DFT results

glassy 57.5Al<sub>2</sub>O<sub>3</sub>-42.5MgO (mol%) / r2SCAN+rVV10 (remark: a learned potential made the glass) / volumetric mass density 3.00 g cm⁻³
Cu4Bi2O (space group Cmcm) / r2SCAN+rVV10 / crystal density 10.02 g cm⁻³ / decomposition energy ΔE<sub>d</sub> (compound minus competing phases) 144 meV per atom / cohesion energy 3.67 eV atom⁻¹ / electronic density of states at the Fermi level N(E<sub>F</sub>) 0.28 per eV per atom
Nd3CuO (space group Cmcm) / DFT-r2SCAN / crystal density 7.47 g cm⁻³ / decomposition energy ΔE<sub>d</sub> (compound minus competing phases) 21 meV per atom / electronic density of states at the Fermi level N(E<sub>F</sub>) 0.72 per eV per atom
La2ZnAs4 (space group P-4m2) / DFT-r2SCAN / crystal density 6.36 g cm⁻³
orthorhombic AlCu<sub>2</sub>Nd (space group #62) / DFT-r2SCAN / crystal density 6.75 g cm⁻³ / decomposition energy ΔE<sub>d</sub> (compound minus competing phases) 66 meV per atom / electronic density of states at the Fermi level N(E<sub>F</sub>) 0.65 per eV per atom
trigonal In<sub>2</sub>Zn<sub>3</sub>O<sub>4</sub> (space group #164) / DFT-r2SCAN / crystal density 6.32 g cm⁻³ / decomposition energy ΔE<sub>d</sub> (compound minus competing phases) 12 meV per atom / cohesion energy 3.71 eV atom⁻¹ / electronic density of states at the Fermi level N(E<sub>F</sub>) 0.07 per eV per atom
WIr2Co (space group Ama2) / DFT-r2SCAN / crystal density 19.03 g cm⁻³ / average distance from each atom to its closest neighbor 2.623 Å / cell length a 4.329 Å / cell parameter along the b axis 9.394 Å / c-axis lattice parameter 5.383 Å / smallest separation between any tungsten atom and another atom 2.605 Å
tetragonal V<sub>4</sub>ZnO<sub>9</sub> (space group #85) / r2SCAN+U / crystal density 4.05 g cm⁻³ / decomposition energy ΔE<sub>d</sub> (compound minus competing phases) 65 meV per atom
triclinic NiTe<sub>2</sub>O<sub>5</sub> (space group #2) / r2SCAN+U / crystal density 5.80 g cm⁻³ / decomposition energy ΔE<sub>d</sub> (compound minus competing phases) 59 meV per atom [experiment: NiTe2O5 (Pnma): density 5.71 g/cm³ (single crystal)]
glassy Ge<sub>37</sub>Sb<sub>14</sub>Te<sub>49</sub> / r2SCAN+rVV10 (remark: a learned potential made the glass) / volumetric mass density 5.61 g cm⁻³
Sc2SnO5 (space group P-1) / r2SCAN+rVV10 / crystal density 5.18 g cm⁻³ / decomposition energy ΔE<sub>d</sub> (compound minus competing phases) 41 meV per atom / cohesion energy 6.41 eV atom⁻¹
MnZn2 (space group I41/amd) / DFT-r2SCAN / crystal density 7.39 g cm⁻³ / decomposition energy ΔE<sub>d</sub> (compound minus competing phases) 20 meV per atom / cohesion energy 2.14 eV atom⁻¹ / electronic density of states at the Fermi level N(E<sub>F</sub>) 0.54 per eV per atom
amorphous Ge27Ga14Si13Te46 / r2SCAN+rVV10 (remark: a learned potential made the glass) / mass per unit volume 5.040 g cm⁻³ / elastic modulus 34.711 GPa / average coordination number Z 3.213 / average bond length d<sub>avg</sub> 2.586 Å / E<sub>form</sub> -0.018 eV atom⁻¹
tetragonal Al<sub>3</sub>Os<sub>2</sub>MnGe<sub>2</sub> (space group #123) / DFT-r2SCAN / crystal density 9.96 g cm⁻³ / decomposition energy ΔE<sub>d</sub> (compound minus competing phases) 96 meV per atom / cohesion energy 5.06 eV atom⁻¹ / electronic density of states at the Fermi level N(E<sub>F</sub>) 0.21 per eV per atom
monoclinic In<sub>11</sub>AuSi<sub>12</sub>Se<sub>36</sub> (space group #5) / r2SCAN+rVV10 / crystal density 5.15 g cm⁻³ / decomposition energy ΔE<sub>d</sub> (compound minus competing phases) 19 meV per atom / cohesion energy 3.71 eV atom⁻¹
triclinic Pb<sub>2</sub>AgCu<sub>3</sub>Te<sub>6</sub> (space group #1) / DFT-PBEsol / crystal density 6.824 g cm⁻³ / average distance from each atom to its closest neighbor 2.616 Å / cell length a 7.562 Å / cell parameter along the b axis 7.566 Å / c-axis lattice parameter 7.648 Å / mean bond length at the Cu site for 4-fold coordination 2.538 Å